At the DFT (LDA) level, tetragonal YAg4 (I4/m) shows a total spin moment of 0.00 μB/formula unit.
At the r2SCAN+rVV10 level, rhombohedral Ba2PdCu (R3m) shows a total magnetic moment of 0.00 μB/formula unit.
At the DFT-PBEsol level, tetragonal MnCoSn4 (I422) (remark: other calculations of this phase find no net moment) shows a magnetic moment per formula unit of 2.51 μB.
At the DFT-r2SCAN level, Ru3Os6Ga3Al3GeSi8 (P-1) shows a net magnetic moment of 0.00 μB per formula unit.
At the DFT-HSE06 level, trigonal VSnHfSe6 (P3m1) (remark: another spin order may be lower) shows a net moment of 1.00 μB/formula unit.
At the DFT-r2SCAN level, orthorhombic Sr2CrN3 (Cmcm) shows a total magnetic moment of 0.39 μB per formula unit.
According to DFT-r2SCAN, tetragonal SrRuO3 (I4/mcm) has a net magnetic moment per f.u. of 2.00 μ_B.
At the DFT-PBEsol level, cubic UGa3 (Pm-3m) shows a total spin moment per formula unit of 0.00 μB.
At the DFT-PBEsol level, Co2GaSn (P4/mmm) (remark: another spin order may be lower) shows a magnetic moment of 1.38 μB per formula unit.
At the DFT-r2SCAN level, Zr2SiAsSe2 (P21/m) shows a total spin moment of 0.00 μB per formula unit.
At the rev-vdW-DF2+U level, trigonal Mg2FeClBr5 (P3m1) (remark: another spin order may be lower) shows a total magnetic moment per formula unit of 4.00 μB.
According to HSEsol, tetragonal LiCuCdSiSe4 (I-4) has a magnetic moment of 0.00 μB per formula unit.
According to DFT-r2SCAN, Y3VO6 (Cmc21) (remark: the magnetic order is undecided) has a magnetic moment per formula unit of 2.0 μB.
According to DFT-r2SCAN, LuAg2RuO4 (C2/m) (remark: another spin order may be lower) has a net magnetic moment of 1.00 μB per formula unit.
According to r2SCAN+rVV10, UCdBi2 (P4/mmm) has a magnetic moment per formula unit of 0.00 μB.
At the r2SCAN+rVV10 level, rhombohedral CsRhSe2 (R-3m) shows a magnetic moment of 0.00 μB/formula unit.
According to DFT-r2SCAN, monoclinic NaBi2InO6 (P21) has a net magnetic moment of 0.00 μB per formula unit.
At the r2SCAN+rVV10 level, hexagonal TaRhGa (P63/mmc) shows a magnetic moment per formula unit of 0.00 μB.
According to DFT-r2SCAN, tetragonal MnFe4N5 (I-4m2) has a total spin moment of 0.00 μB per formula unit.
According to DFT-PBEsol, Bi4O5Se (P-1) has a magnetic moment per formula unit of 0.00 μB.
According to r2SCAN+rVV10, trigonal Tm2TeO6 (P321) (remark: 4f moments left out) has a total magnetic moment of 0.00 μB/formula unit.
At the DFT-r2SCAN level, orthorhombic DyMnOs (Imma) (remark: 4f moments left out) shows a total magnetic moment per formula unit of 0.00 μB.
At the DFT-PBE level, trigonal LiFeS2 (P-3m1) (remark: another spin order may be lower) shows a total spin moment of 0.99 μB/formula unit.
According to r2SCAN+U, monoclinic Li4FeO(PO4)2 (C2/m) has a total spin moment of 4.0 μB/formula unit.
According to DFT-r2SCAN, MnFeCo2 (P4/mmm) has a magnetic moment of 9.23 μB per formula unit.
According to DFT (LDA), HfTi2VO8 (Cmmm) (remark: another spin order may be lower) has a M_tot of 0.99 μB per formula unit.
At the DFT-r2SCAN level, rhombohedral Na2MnIrO6 (R3) shows a total magnetic moment of 0.00 μB per formula unit.
According to DFT-r2SCAN, tetragonal KYCu2O4 (P4/mmm) has a total spin moment of 0.00 μB/formula unit.
At the DFT-r2SCAN level, ScZn2 (P6/mmm) shows a net magnetic moment of 0.00 μB per formula unit.
At the DFT-r2SCAN level, tetragonal BeAl2SiN4 (I-42m) shows a magnetic moment per formula unit of 0.00 μB.
At the r2SCAN+U level, Ba2NiReO6 (Fm-3m) shows a net moment per formula unit of 3.0 μB.
At the DFT-r2SCAN level, orthorhombic LiTa6O15 (Pmc21) shows a magnetic moment per formula unit of 0.00 μB.